DFT results

Within DFT-r2SCAN, NbMoCu3Al3 in Pmm2 is found to have a density of 6.723 g/cm³, a mean distance to the nearest neighbour of 2.624 Å, a lattice constant a of 3.800 Å, a lattice constant b of 3.905 Å, a lattice constant c of 7.664 Å and a mean distance from the Cu site to its 14 nearest neighbours of 2.844 Å. CaCu(CO3)2 in P-1 was studied in r²SCAN+U, where its other spins edge below the valence band top equals 0.08 eV and its other spins edge above the conduction band bottom equals 3.17 eV. ZnGeSbAs in I2_12_12_1 was studied in vdW-DF3-opt2, where its volume equals 26 Å³ per atom. Within r²SCAN+SOC, RbVOCl4 in C2 is found to have a valence spin splitting of 1 meV and a conduction spin splitting of 0.00 meV.